{"compound": "AgAl4Ni3", "space_group": "P4/mmm", "method": "r²SCAN+rVV10", "volume of the conventional unit cell (Z = 1) [Å³]": 101.8}
{"compound": "La2AlCd", "space_group": "P4/mmm", "method": "r²SCAN+D4", "volume of the conventional unit cell [Å³]": 114.6, "number of formula units Z": 1, "volume per atom [Å³]": 28.64}
{"compound": "HfS4Zr", "space_group": "I-4m2", "method": "PBEsol", "volume of the conventional unit cell (12 atoms) [Å³]": 272.9}
{"compound": "Na2PdPtO4", "space_group": "P2/m", "method": "r²SCAN", "volume of the conventional unit cell [Å³]": 95.92, "number of formula units Z": 1, "volume per atom [Å³]": 11.99}
{"compound": "Sc2SiTe", "space_group": "P63/mmc", "method": "r²SCAN", "volume of the conventional unit cell (Z = 2) [Å³]": 185.4, "volume per atom [Å³]": 23.17}
{"compound": "I3S2SbSn2", "space_group": "Cmc21", "method": "r²SCAN+rVV10", "volume of the conventional unit cell (32 atoms) [Å³]": 1033}
{"compound": "AlCoCu", "space_group": "Pmmm", "method": "r²SCAN", "remark": "doubtful", "volume of the conventional unit cell (9 atoms) [Å³]": 131.3, "volume per atom [Å³]": 14.59}
{"compound": "F6GaIn2", "space_group": "C2/m", "method": "r²SCAN", "volume of the conventional unit cell [Å³]": 259.3, "number of atoms in the cell": 18, "volume per atom [Å³]": 14.40}
{"compound": "O6Sr2TiZr", "space_group": "P4/mmm", "method": "PBE", "volume of the conventional unit cell [Å³]": 134.5, "number of atoms in the cell": 10}
{"compound": "AsB3Sb2", "space_group": "Imm2", "method": "PET-OMAD-S (machine-learned potential)", "volume of the conventional unit cell (Z = 2) [Å³]": 195.8}
{"compound": "Bi3CsK3", "space_group": "P63/m", "method": "r²SCAN", "volume of the conventional unit cell (14 atoms) [Å³]": 769.0}
{"compound": "Li2BaCaP2", "space_group": "P-3m1", "method": "r²SCAN+SOC", "volume of the conventional unit cell (6 atoms) [Å³]": 132.5}
{"compound": "1T-HfSe2", "space_group": "P-3m1", "method": "rVV10", "volume of the conventional unit cell (3 atoms) [Å³]": 77.31}
{"compound": "Be4GeN4", "space_group": "P42/nmc", "method": "r²SCAN", "volume of the conventional unit cell (Z = 2) [Å³]": 142.2, "volume per atom [Å³]": 7.900}
{"compound": "BCLa2", "space_group": "C2/m", "method": "r²SCAN", "volume of the conventional unit cell [Å³]": 388.0, "number of formula units Z": 4}
{"compound": "Bi2LaSb", "space_group": "C2/m", "method": "HSE06", "volume of the conventional unit cell (8 atoms) [Å³]": 240.7, "volume per atom [Å³]": 30.09}
{"compound": "L10 AgAu", "space_group": "P4/mmm", "method": "PBEsol", "volume of the conventional unit cell [Å³]": 33.84, "number of formula units Z": 1}
{"compound": "Ba10V6O25", "space_group": "P-6", "method": "r²SCAN", "volume of the conventional unit cell [Å³]": 749.5, "number of atoms in the cell": 41, "volume per atom [Å³]": 18.28}
{"compound": "FeGeTb", "space_group": "P4/nmm", "method": "r²SCAN", "volume of the conventional unit cell (Z = 2) [Å³]": 115.4}
{"compound": "Au3K3Sb2", "space_group": "R-3m", "method": "LDA", "volume of the conventional unit cell (hexagonal axes) [Å³]": 650.1, "number of atoms in the cell": 24}
{"compound": "BiMgNa", "space_group": "F-43m", "method": "PBEsol", "volume of the conventional unit cell [Å³]": 352.4, "number of atoms in the cell": 12, "volume per atom [Å³]": 29.37}
{"compound": "Se2TeZn3", "space_group": "P63mc", "method": "PBEsol", "volume of the conventional unit cell [Å³]": 289.8, "number of atoms in the cell": 12}
{"compound": "Co2F7", "space_group": "C2/c", "method": "r²SCAN+U", "volume of the conventional unit cell (Z = 4) [Å³]": 479.9}
{"compound": "Ca16HgTi15O48", "space_group": "P-1", "method": "r²SCANh", "volume of the conventional unit cell (80 atoms) [Å³]": 896.8}
{"compound": "AlCuSe2", "space_group": "Amm2", "method": "rev-vdW-DF2", "volume of the conventional unit cell (Z = 2) [Å³]": 163.1}
{"compound": "Ni3SiY", "space_group": "P4mm", "method": "r²SCAN", "volume of the conventional unit cell (5 atoms) [Å³]": 72.20}
{"compound": "AgErTe2", "space_group": "P-421m", "method": "r²SCAN+rVV10", "volume of the conventional unit cell (Z = 2) [Å³]": 229.2}
{"compound": "PtPd2Ga", "space_group": "Fmmm", "method": "r²SCAN", "volume of the conventional unit cell [Å³]": 475.1, "number of formula units Z": 8}
{"compound": "BrSb2Te", "space_group": "R-3m", "method": "r²SCAN+rVV10", "volume of the conventional unit cell (hexagonal axes) [Å³]": 797.3, "number of formula units Z": 6, "volume per atom [Å³]": 33.22}
{"compound": "Ba2BrClO2Zn", "space_group": "I4mm", "method": "r²SCAN", "volume of the conventional unit cell [Å³]": 300.5, "number of formula units Z": 2, "volume per atom [Å³]": 21.47}
{"compound": "H3Y2", "space_group": "F-43m", "method": "r²SCAN", "volume of the conventional unit cell (Z = 16) [Å³]": 1126}
{"compound": "Be3LuNi2", "space_group": "P6/mmm", "method": "r²SCAN", "volume of the conventional unit cell (6 atoms) [Å³]": 70.20}